DFT results

Task: estimate the r²SCAN result for ZnHf<sub>2</sub>C (P6<sub>3</sub>/mmc, No. 194).
Answer: D<sub>calc</sub> 11.11 g/cm^3, ⟨d<sub>NN</sub>⟩ 2.435 Å, cell length a 3.253 Å, cell length c 14.17 Å and average Zn-site bond length (12 nearest neighbors) 3.105 Å

Task: estimate the r²SCAN result for Co<sub>4</sub>CrHf (F-43m, No. 216).
Answer: volume 13.0 A^3/atom

Task: estimate the r²SCAN result for VTl<sub>2</sub>F<sub>6</sub> (I4/mmm, No. 139).
Answer: modulus of elasticity in shear 6 GPa and Young's modulus 18 GPa

Task: estimate the r²SCAN result for Au<sub>6</sub>MnMg<sub>3</sub> (P2<sub>1</sub>/m, No. 11).
Answer: Mn-site μ<sub>spin</sub> magnitude (incl. SOC) 4.19 μB

Task: estimate the r²SCAN+rVV10 result for CaS(100) [Fm-3m] covered by NbPd<sub>3</sub>(001) [I4/mmm].
Answer: minimum interfacial distance 2.56 Å and potential step due to the interface dipole 2.11 eV

Q: What does r²SCAN give for Zr<sub>3</sub>BP (Cmcm, No. 63)?
A: The Fermi-level density of states is 0.63 per eV per atom.

Q: What does r²SCAN+rVV10 give for MgCN<sub>2</sub>(01-12) [R-3m] covered by LaSb(100) [Fm-3m]?
A: The minimum interfacial distance is 2.73 Å and the potential step due to the interface dipole is 0.86 eV.

Q: What does r²SCAN+U give for KPu(PO4)2 (C2/m)?
A: The average volume of potassium atoms by Bader partitioning is 21.4 Å3, the average volume of plutonium atoms by Bader partitioning is 14.8 Å3, the average volume of phosphorus atoms by Bader partitioning is 3.0 Å3 and the average volume of oxygen atoms by Bader partitioning is 17.4 Å3.

Task: estimate the r²SCAN result for AlZr<sub>3</sub>N (Cmcm, No. 63).
Answer: d<sub>NN</sub>(Zr–N) 2.26 Å and d<sub>NN</sub>(Zr–Al) 2.88 Å

Task: estimate the r²SCAN result for Zr(C<sub>2</sub>O<sub>4</sub>)(OH)<sub>2</sub> (C2/c, No. 15) (at T = 300 K).
Answer: v<sub>median</sub> of heat carriers along the axis of largest κ 3.1 km s⁻¹

Q: What does r²SCAN+rVV10 give for the (01-11) surface of Cd3SeS2 (P-3m1)?
A: The surface energy is 0.60 J/m².

Task: estimate the r²SCAN result for Co<sub>0.63</sub>Nb<sub>0.2</sub>Ta<sub>0.1</sub>Fe<sub>0.07</sub> glass (remark: a learned potential made the glass; some cells are partly ordered; this method failed its lab check).
Answer: vibrational contribution to the thermal conductivity at 300 K 0.70 W m-1 K-1